RhLaAs [P6$_3$/mmc, no. 194] by DFT-r2SCAN => E_above_hull 23 meV atom⁻¹, cohesive energy E$_c$ 5.34 eV/atom, DOS at the Fermi level 0.97 per eV per atom, bare Sommerfeld coefficient 6.87 mJ/(mol K²), ρ 7.96 g/cc
TiUTlTe$_5$ [Pmma, no. 51] by r2SCAN+rVV10 => E_above_hull 34 meV atom⁻¹, cohesive energy E$_c$ 3.97 eV/atom, DOS at the Fermi level 0.28 per eV per atom, bare Sommerfeld coefficient 5.28 mJ/(mol K²), ρ 7.39 g/cc, heat of formation with spin-orbit effects included -0.726 eV/atom